DFT results

With DFT (LDA), we obtain for NiFe in P4/mmm a total moment μ_tot of 2.97 μB per formula unit. With DFT-r2SCAN, we obtain for Sc3Cu4Si4 in Immm a magnetic moment per formula unit of 0.00 μB. With DFT-PBEsol, we obtain for LuZr2Co in Cmcm a net magnetic moment of 0.00 μB per formula unit. With DFT-r2SCAN, we obtain for Ti2InSn in No. 123 a magnetic moment of 0.00 μB/formula unit. Calculations on LiZn2GaO4 in No. 63 with DFT-r2SCAN yield a total moment μ_tot of 0.00 μB per formula unit. Calculations on Mg5Zn4O9 in No. 12 with DFT-r2SCAN yield a total magnetic moment per formula unit of 0.00 μB. Calculations on BaFe4InO7 in No. 44 with r2SCAN+U yield a total spin moment of 0.00 μB per formula unit. With DFT-r2SCAN, we obtain for K2TaNbO6 in No. 2 a net moment of 0.00 μB/formula unit. With r2SCAN+rVV10, we obtain for VPb2 in No. 180 (remark: not the ground state) a magnetic moment per formula unit of 3.16 μB. Calculations on Zr2VO5(PO4) in No. 12 with DFT-r2SCAN yield a magnetic moment of 0.00 μB per formula unit. Calculations on MgTa2O6 in No. 162 with DFT-r2SCAN yield a net moment of 0.00 μB/formula unit. Calculations on langasite-type La3Ga5ZrO14 with DFT-r2SCAN yield a magnetic moment of 0.00 μB/formula unit. Calculations on NiRhF6 in No. 148 with DFT-HSE06 yield a magnetic moment of 3.00 μB/formula unit. Calculations on EuPdP in No. 194 with DFT-r2SCAN yield a magnetic moment per formula unit of 6.58 μB. Calculations on Cu2BeGeSe4 in No. 82 with DFT-r2SCAN yield a magnetic moment of 0.00 μB per formula unit. Calculations on FeAg3 in Pm-3m with DFT (LDA) (remark: not the ground state) yield a total magnetic moment of 2.78 μB/formula unit. Calculations on Sb3S2 in No. 166 with r2SCAN+rVV10 yield a magnetic moment per formula unit of 0.00 μB. Calculations on Ti2CoPt2CuAl2 in P-4m2 with N12 (remark: not the ground state) yield a net magnetic moment of 1.91 μB per formula unit. With DFT-PBEsol, we obtain for UPSe in No. 129 a total magnetic moment of 2.01 μB per formula unit. With r2SCAN+U, we obtain for Mn2HfGe4O12 in P4/nbm a net magnetic moment of 0.00 μB/formula unit. With PBEsol+SOC, we obtain for La6IrO12 in R-3 (remark: other calculations of this phase find no net moment) a magnetic moment per formula unit of 2.58 μB. Calculations on TiTaO4 in I41md with r2SCAN+U yield a net magnetic moment of 0.00 μB per formula unit. With PBE+D3, we obtain for BaFe2Se3 in No. 62 (remark: in its own antiferromagnetic order) a total magnetic moment of 0.00 μB per formula unit. With DFT-PBEsol, we obtain for UPt3 in P63/mmc (remark: the magnetic order is undecided) a total magnetic moment of 1.3 μB/formula unit. Calculations on 2H-NbSe2 with optB86b-vdW yield a total magnetic moment of 0.00 μB per formula unit. With DFT-r2SCAN, we obtain for CrTiN2 in No. 166 a magnetic moment of 2.03 μB per formula unit. Calculations on CeZnCd in No. 189 with DFT-PBEsol (remark: doubtful; another spin order may be lower) yield a total magnetic moment per formula unit of 0.52 μB. With BEEF-vdW, we obtain for FeTl3 in No. 136 (remark: another spin order may be lower) a net magnetic moment of 2.48 μB per formula unit. With rev-vdW-DF2+SOC, we obtain for Co2Pd2GeSi in No. 99 (remark: another spin order may be lower) a total magnetic moment per formula unit of 1.16 μB. With PBEsol+SOC, we obtain for NdTeCl in No. 129 (remark: other calculations of this phase find no net moment) a total magnetic moment per formula unit of 3.05 μB. Calculations on Zr3Tl2B4 in C2/m with DFT-r2SCAN yield a net moment of 0.00 μB/formula unit. With DFT-r2SCAN, we obtain for WSiP3 in No. 164 a magnetic moment of 0.00 μB/formula unit.